DFT results

* Sc₅Cu₂Sb (space group I4/mcm): DFT (r2SCAN) formation energy E_f of the most favorable swap defect between two different elements 0.92 eV